We ran r2SCAN on NaH2PO4·2H2O in P2_12_12_1 and found that its zz component of the Na electric-field-gradient tensor in its principal axis system is 0.52 ×10²¹ V/m², its η_Q(Na) is 0.34, its Na quadrupolar coupling magnitude is 1.31 MHz, its position of the highest-frequency peak in the sodium NQR spectrum is 0.666 MHz, its zz component of the P electric-field-gradient tensor in its principal axis system is -3.93 ×10²¹ V/m² and its η_Q(P) is 0.91. We ran r2SCAN+rVV10 on Te(10-10) [P3_121] covered by InP(100) [F-43m] and found that its work of separation (WoS) is 1.18 J m⁻², its shortest distance across the interface is 2.49 angstrom and its interface dipole Δ is 0.581 eV. When HgKF3 in Pm-3m is calculated with r2SCAN + spin-orbit coupling (remark: The undoped crystal's own electrons and holes change the coefficient by 10 μV/K or more up to 10¹⁸ per cm³ at 900 K, and the second set's often at heavier doping and lower temperature too. Those values hang on the gap, and on giving electrons and holes the same relaxation time. r2SCAN usually makes a gap too narrow. HSE06 gives these bands a gap of 2.16 eV), the Seebeck coefficient at zero doping and T = 600 K is -255 uV/K and the Seebeck coefficient at zero doping and T = 900 K is -161 uV/K. When InSrP in Pnma is calculated with r2SCANh, the density ρ is 4.68 g cm⁻³ and the E_hull (compound itself excluded from the hull) is 25 meV atom⁻¹. We ran r2SCAN+rVV10 with HSE06 band edges on the SnF4(001) [I4/mmm]/InP(100) [F-43m] heterojunction and found that its valence band offset E_v(film) − E_v(substrate) is -4.26 eV and its conduction band offset E_c(film) − E_c(substrate) is -0.10 eV. We ran HSE06 on O-site N (N_O) in NbGaBa2O6 in Fm-3m and found that its E(1+/0) - E_VBM is 1.41 eV, its E_CBM - E(1+/0) is 3.40 eV, its E(0/1-) - E_VBM is 1.60 eV and its E_CBM - E(0/1-) is 3.21 eV. When PtPdRhNb in I-4m2 is calculated with r2SCAN, the zz component of the Pd electric-field-gradient tensor in its principal axis system is -10.4 ×10²¹ V/m², the η_Q(Pd) is 0.00, the Pd quadrupolar coupling magnitude is 165 MHz and the position of the highest-frequency peak in the palladium NQR spectrum is 49.6 MHz. When ordered Hf0.5Ti0.5Fe in P4/mmm is calculated with r2SCAN, the minimum titanium–iron bond distance d_min is 2.58 angstrom and the minimum hafnium–iron bond distance d_min is 2.68 angstrom. When ordered CdSiP1.5As0.5 in C2 is calculated with r2SCAN, the electron effective mass m* is 0.34 m0. We ran r2SCAN on PtEuH6 in R-3m and found that its position of the reflectivity dip is 700 nm and its reflectance R(λ_dip) is 13 %. We ran r2SCAN on Li3SbSe3 in R3c and found that its average Bader volume per Li atom is 4.0 Å³, its average Bader volume per Sb atom is 28.4 Å³ and its average Bader volume per Se atom is 40.2 Å³. When FeN2H6PO4 in P2_1/c is calculated with r2SCAN+U, the zz component of the Fe electric-field-gradient tensor in its principal axis system is 1.04 ×10²¹ V/m², the η_Q(Fe) is 0.37, the zz component of the P electric-field-gradient tensor in its principal axis system is 0.34 ×10²¹ V/m² and the η_Q(P) is 0.93.